* AlSiSe in R-3m: r²SCAN+rVV10 averaged Al self-IFC 158 N/m, averaged Si self-IFC 220 N/m, averaged Se self-IFC 129 N/m
* TaSr3P3O in Pnma, #62: r²SCAN+rVV10 averaged Sr self-IFC 85 N/m, averaged Ta self-IFC 447 N/m, averaged P self-IFC 133 N/m, averaged O self-IFC 207 N/m
* LaPdGe2 in Cmcm: r²SCAN averaged La self-IFC 85 N/m, averaged Pd self-IFC 128 N/m, averaged Ge self-IFC 109 N/m
* terbium(III) formate in R3m, #160: r²SCAN averaged Tb self-IFC 204 N/m, averaged H self-IFC 228 N/m, averaged C self-IFC 940 N/m, averaged O self-IFC 429 N/m
* rubidium fluoroborate in Pnma, #62: r²SCAN averaged Rb self-IFC 38 N/m, averaged B self-IFC 600 N/m, averaged F self-IFC 217 N/m
* ScAg7F12 in R-3, #148: r²SCAN averaged Ag self-IFC 86 N/m, averaged Sc self-IFC 269 N/m, averaged F self-IFC 62 N/m
* Cu2CsICl2 in P2_1/m, #11: r²SCAN+rVV10 averaged Cs self-IFC 30 N/m, averaged Cu self-IFC 48 N/m, averaged I self-IFC 70 N/m, averaged Cl self-IFC 60 N/m
* dibarium magnesium disilicate in P-42_1m, #113: r²SCAN averaged Ba self-IFC 111 N/m, averaged Mg self-IFC 204 N/m, averaged Si self-IFC 730 N/m, averaged O self-IFC 280 N/m
* Sr6TeSe3S2 in C2/m, #12: r²SCAN+rVV10 averaged Sr self-IFC 77 N/m, averaged Te self-IFC 95 N/m, averaged Se self-IFC 75 N/m, averaged S self-IFC 66 N/m
* LiSmP4O12 in C2/c: r²SCAN averaged Li self-IFC 69 N/m, averaged Sm self-IFC 215 N/m, averaged P self-IFC 1042 N/m, averaged O self-IFC 393 N/m
* ZnBeSe2 in Pmn21: r²SCAN averaged Zn self-IFC 114 N/m, averaged Be self-IFC 105 N/m, averaged Se self-IFC 153 N/m
* ZrHf2N in Cmmm, #65: r²SCAN averaged Hf self-IFC 243 N/m, averaged Zr self-IFC 142 N/m, averaged N self-IFC 213 N/m